Computed values

## Cu3AsSe4 (I-42m)
r2SCAN results
E above hull: 0.0 meV atom⁻¹
cohesive energy (E_coh): 3.28 eV per atom
density of states at the Fermi level: 0.24 per eV per atom
band-structure Sommerfeld coefficient γ_band: 4.48 mJ/(mol K²)
volumetric mass density: 5.64 g cm⁻³
experiment: density = 5.61 g/cm³